{"formula": "BaCdOS", "sg": "No. 63", "xc": "MACE-MPA-0 (machine-learned potential)", "conventional cell volume [Å³]": 359.2, "number of atoms in the cell": 16}
{"formula": "MgBe2Se3", "sg": "Cmc21", "xc": "HSE", "unit-cell volume [Å³]": 474.0, "number of formula units Z": 4}
{"formula": "YAlO3", "sg": "Pnma", "xc": "MACE-MPA-0+D3(BJ) (machine-learned potential)", "cell volume [Å³]": 205.2, "number of atoms in the cell": 20}
{"formula": "InAl3(BO3)4", "sg": "No. 155", "xc": "r²SCAN", "conventional cell volume (hexagonal axes) [Å³]": 528.0, "number of formula units Z": 3, "volume per atom [Å³]": 8.800}
{"formula": "silver(I) cyanide", "sg": "No. 183", "xc": "r2SCAN+D3(BJ)", "remark": "doubtful: it relaxed to a cell whose proportions differ from the given one's by over 8%", "unit cell volume (Z = 1) [Å³]": 50.47, "volume per atom [Å³]": 16.82}
{"formula": "Sc3Ni6In2", "sg": "No. 229", "xc": "r²SCAN", "cell volume [Å³]": 685.5, "number of formula units Z": 4}
{"formula": "aluminium niobate", "sg": "No. 65", "xc": "MACE-MPA-0 (machine-learned potential)", "cell volume [Å³]": 128.3, "number of formula units Z": 2}
{"formula": "germanium(IV) chloride", "sg": "No. 217", "xc": "r2SCAN+D4", "volume of the unit cell (10 atoms) [Å³]": 345.0, "volume per atom [Å³]": 34.50}